Simulation summary

Within r2SCAN with HSE06 band edges, a niobium dopant on a titanium site (Nb_Ti) in monoclinic Ti4Lu2O11 in C2/c (frac. coords [0.03, 0.48, 0.4], Wyckoff symbol 8f) is found to have a ZPL (h⁺ capture at q = 0) of 3.98 eV, a Franck–Condon shift for hole capture at charge 0 of 0.94 eV, a mean phonon energy E_ph for capture of a hole by the 0 charge state of 69 meV, a lower bound on the HR factor for hole capture at charge 0 of 13.6, a classical barrier ΔE_b for non-radiative hole capture in the 0 charge state of 2.43 eV and an emission peak energy for radiative hole capture in charge state 0 of 3.03 eV.
rhombohedral In4Au2Pd in R-3m was studied in HSE06 hybrid DFT (remark: doubtful: it includes the strain energy of another functional's geometry), where its formation energy per atom equals -0.34 eV atom⁻¹.
orthorhombic Sc2Se2Te in Immm was studied in evGW@r2SCAN, where its calculated E_g (direct) equals 3.026 eV.
rhombohedral BiCa3O6 in R-3 (lattice parameters set to Sr3BiO6 values) was studied in DFT (PBEsol), where its mean density of states in a window of roughly ±0.2 eV centred on E_F equals 1.407 states/eV per atom.
Within r2SCAN+rVV10, monoclinic U3Tl2CsS8 in Cm is found to have a 5p orbital population per Cs atom (occupied states) of 6.0, a band center ε_5p − E_VBM of occupied Cs states of -8.50 eV, a 6s orbital population per Tl atom (occupied states) of 1.9, a band center ε_6s − E_VBM of occupied Tl states of -4.81 eV, a 6p orbital population per Tl atom (occupied states) of 0.9 and a 6d orbital population per U atom (occupied states) of 2.4.
Ba2V2O7 in P-1 (at 600 K) was studied in r2SCAN meta-GGA, where its κ_L along a equals 0.74 W m-1 K-1, its phonon thermal conductivity along b equals 0.71 W m-1 K-1 and its κ_L along c equals 0.89 W m-1 K-1.
cubic ordered Hf0.25Ti0.75N in Pm-3m (T = 600 K) was studied in r2SCAN meta-GGA, where its frequency ω at which the normalized cumulative κ_L reaches 50% equals 103 cm^-1 and its frequency ω at which the normalized cumulative κ_L reaches 90% equals 194 cm^-1.
Within r2SCAN meta-GGA, tetragonal Ir3MnLa2As4 in P-4m2 is found to have a 5d orbital population per La atom (occupied states) of 2.2, a barycentre of the filled part of the La 5d band referenced to the Fermi energy of -2.93 eV, a 4f orbital population per La atom (occupied states) of 0.2, a barycentre of the filled part of the La 4f band referenced to the Fermi energy of -1.85 eV, a 3d orbital population per Mn atom (occupied states) of 5.5 and a barycentre of the filled part of the Mn 3d band referenced to the Fermi energy of -3.26 eV.
tetragonal hafnium monosulfide in I41md (-2% equibiaxial strain in (001)) was studied in DFT (PBEsol) (remark: without LO-TO splitting), where its highest optical phonon frequency at Γ equals 366 cm^-1.
Within r2SCAN meta-GGA, orthorhombic Al9Ni4Y11 in Cmmm is found to have a plasma energy of 2.48 eV, an rms Fermi velocity ⟨v_F²⟩^(1/2) of 3.31 ×10⁵ m/s, a bulk resistivity × electron mean free path of 28.9 ×10⁻¹⁶ Ω m², a ħω_p,min of 1.43 eV, a largest principal plasma frequency of 3.63 eV and a resistivity scaling figure of merit ρλ for the best axis of 14.3 ×10⁻¹⁶ Ω m².
Within r2SCAN meta-GGA, rhombohedral Mg2Ba2RbF9 in R3m is found to have an electric field gradient V_zz at Rb of 0.92 ×10²¹ V/m², a Rb quadrupolar asymmetry parameter η_Q of 0.00, a Rb quadrupolar coupling constant C_Q (absolute value) of 2.98 MHz and a max. NQR freq. (Rb) of 1.49 MHz.
Within HSE06 hybrid DFT, PtGaIrSiS2 in P21 is found to have a V/N of 16.5 Å³/atom.